DFT results

With r2SCAN meta-GGA, we obtain for tetragonal Ir2YCa (space group P4/mmm) a formation enthalpy of -0.52 eV atom⁻¹.

Calculations on orthorhombic Ag5Co6Ta (space group Cmmm) with PET-OMat-S (machine-learned potential) yield a formation enthalpy of 0.37 eV atom⁻¹.

With r2SCAN+rVV10, we obtain for Hf2TiSe6 (space group C2/m) (remark: doubtful: it includes the strain energy of another functional's geometry) a formation enthalpy of -1.45 eV atom⁻¹.

Calculations on cubic InAuCu4 (space group F-43m) with r2SCAN meta-GGA yield a formation enthalpy of -0.03 eV atom⁻¹.

With vdW-DF3-opt2, we obtain for cubic PbV12As3 (space group Fm-3) a formation enthalpy of -0.27 eV atom⁻¹.

With DFT (PBEsol), we obtain for trigonal Pb3SSe2 (space group P-3m1) a formation enthalpy of -0.54 eV atom⁻¹.

Calculations on monoclinic La2SiTe2 (space group P2_1/m) with r2SCAN meta-GGA yield a formation enthalpy of -1.39 eV atom⁻¹.

With MACE-MPA-0 (machine-learned potential), we obtain for Pt5Cd (space group P4/mmm) a formation enthalpy of -0.10 eV atom⁻¹.